First-principles data

We ran r2SCAN on Rh3PdPt4 in I4/mmm, tetragonal and found that its cell volume is 235.7 Å³ and its number of formula units Z is 2.